PET-OMat-S (machine-learned potential) gives Ta2AsP (space group Imm2, #44) a volume of the conventional unit cell of 133.9 Å³ and a number of formula units Z of 2. PET-OMAD-S (machine-learned potential) gives ordered In0.25Ga0.5Al0.25As (space group R3m, #160) a volume of the conventional unit cell (hexagonal axes, 24 atoms) of 579.3 Å³ and a volume per atom of 24.14 Å³. DFT-r2SCAN gives Cr3NiSi4 (space group R3, #146) a volume of the conventional unit cell (hexagonal axes, Z = 3) of 287.0 Å³ and a volume per atom of 11.96 Å³. PET-MAD-S 1.6 (machine-learned potential) predicts that CsLiZrF6 (space group P312) has a volume of the conventional unit cell (9 atoms) of 166.5 Å³. mBEEF predicts that ordered Hf0.5Ti0.5Ta3Si2 (space group Amm2, #38) has a volume of the conventional unit cell (24 atoms) of 378.8 Å³ and a volume per atom of 15.78 Å³. SevenNet-l3i5 (machine-learned potential) predicts that Mo2Co5Rh (space group Amm2) has a volume of the conventional unit cell (Z = 2) of 195.3 Å³. DFT-PBEsol gives Sn3O (space group R32, #155) a volume of the conventional unit cell (hexagonal axes, 48 atoms) of 1055 Å³. r²SCAN+D3(BJ) gives CuRhI6 (space group C2/m, #12) a volume of the conventional unit cell (16 atoms) of 517.3 Å³. r²SCAN+rVV10 predicts that Ba3In2O5Cl2 (space group I4/mmm, #139) has a volume of the conventional unit cell (Z = 2) of 447.8 Å³ and a volume per atom of 18.66 Å³. DFT-r2SCAN gives Na3Li5Te4 (space group P-43m) a volume of the conventional unit cell of 319.4 Å³ and a number of formula units Z of 1. HISS gives Au4Ga3Bi3 (space group P3m1) a volume of the conventional unit cell (10 atoms) of 232.6 Å³. DFT-r2SCAN predicts that CaPdAl5 (space group P4/mmm, #123) has a volume of the conventional unit cell of 128.4 Å³ and a number of atoms in the cell of 7. DFT-r2SCAN gives BaSnS3 (space group Pnma) a volume of the conventional unit cell of 497.8 Å³ and a number of formula units Z of 4. DFT-PBE gives wurtzite GaAs (space group P63mc) a volume of the conventional unit cell of 94.77 Å³ and a number of atoms in the cell of 4. r²SCAN+rVV10 gives Sr5P2O2 (space group P4/mmm) a volume of the conventional unit cell of 222.2 Å³, a number of atoms in the cell of 9 and a volume per atom of 24.69 Å³. DFT-r2SCAN predicts that Zr3Ta6PbSnC7 (space group P3m1, #156) has a volume of the conventional unit cell (Z = 1) of 254.5 Å³.